| compound | space group | functional | R at λ = 450 nm [%] | R at λ = 550 nm [%] | R at λ = 633 nm [%] | R at λ = 650 nm [%] |
|---|---|---|---|---|---|---|
| orthorhombic TiCu$_5$Au$_6$ | No. 71 | DFT-r2SCAN | 66 | 71 | 70 | 70 |
| orthorhombic Sr$_2$RuPtIn$_4$ | No. 38 | DFT-r2SCAN | 48 | 49 | 52 | 52 |
| rhombohedral HgGaSbTe | No. 160 | r2SCAN+rVV10 | 37 | 39 | 42 | 43 |
| monoclinic Ti$_2$TaTe$_6$ | No. 12 | r2SCAN+rVV10 | 34 | 32 | 35 | 37 |
| rhombohedral SrZrSb$_2$ | No. 166 | r2SCAN+rVV10 | 36 | 29 | 35 | 38 |
| orthorhombic ZrCuInGa | No. 47 | DFT-r2SCAN | 53 | 51 | 48 | 47 |
| orthorhombic GeTe$_2$ | No. 72 | r2SCAN+rVV10 | 34 | 33 | 32 | 32 |
| monoclinic CuAu$_3$GaAl | No. 11 | DFT-r2SCAN | 66 | 70 | 74 | 74 |
| tetragonal La$_2$MgIr$_4$Sn$_3$ | No. 115 | DFT-r2SCAN | 53 | 52 | 49 | 47 |
| tetragonal Sr$_2$Pt$_3$AuSn$_4$ | No. 115 | DFT-r2SCAN | 54 | 65 | 65 | 65 |
| tetragonal Nb$_3$P | No. 82 | DFT-r2SCAN | 55 | 57 | 59 | 59 |
| tetragonal YSc$_2$Sn | No. 123 | DFT-r2SCAN | 43 | 46 | 45 | 44 |
| hexagonal La$_3$Rh$_2$In$_3$Ge | No. 189 | DFT-r2SCAN | 53 | 54 | 54 | 53 |
| SrPtGe | P213 | DFT-r2SCAN | 48 | 44 | 51 | 51 |
| monoclinic La$_4$PNTe$_2$ | No. 10 | r2SCAN+rVV10 | 27 | 26 | 22 | 21 |
| tetragonal Y$_2$PdPt$_2$ | No. 127 | DFT-r2SCAN | 50 | 51 | 50 | 51 |
| tetragonal SrCuZn$_6$ | No. 123 | DFT-r2SCAN | 79 | 78 | 83 | 83 |
| ScZn2In | Cmcm | DFT-r2SCAN | 56 | 62 | 60 | 60 |
| Mg3TiPt12 | P4/mmm | DFT-r2SCAN | 64 | 66 | 67 | 67 |
| tetragonal Pd$_3$AgZn$_{12}$ | No. 123 | DFT-r2SCAN | 62 | 68 | 71 | 71 |
| tetragonal CaZn$_6$Ge$_2$ | No. 123 | DFT-r2SCAN | 67 | 59 | 59 | 59 |
| cubic TiRhPdZn | No. 216 | DFT-r2SCAN | 49 | 46 | 50 | 51 |
| Sc5MgZn3 | P63/mcm | DFT-r2SCAN | 48 | 43 | 45 | 45 |
| tetragonal MgZr$_4$Au$_5$ | No. 123 | DFT-r2SCAN | 44 | 49 | 56 | 58 |
| tetragonal Rh$_2$AuBe$_3$ | No. 123 | DFT-r2SCAN | 52 | 56 | 54 | 54 |
| BiTiS2 | P2/c | DFT-r2SCAN | 40 | 42 | 42 | 43 |
| CaLaRh4In2 | P-6m2 | DFT-r2SCAN | 53 | 56 | 58 | 57 |
| orthorhombic Pt$_2$RhSb | No. 65 | DFT-r2SCAN | 60 | 62 | 59 | 59 |
| orthorhombic Zr$_6$Ru$_5$Ir | No. 71 | DFT-r2SCAN | 47 | 47 | 52 | 53 |
| orthorhombic Ti$_6$GaC$_4$ | No. 63 | DFT-r2SCAN | 48 | 48 | 49 | 49 |
| W2Mo | I4/mmm | DFT-r2SCAN | 53 | 56 | 57 | 56 |
| tetragonal HfAg$_4$ | No. 87 | DFT-r2SCAN | 52 | 55 | 62 | 62 |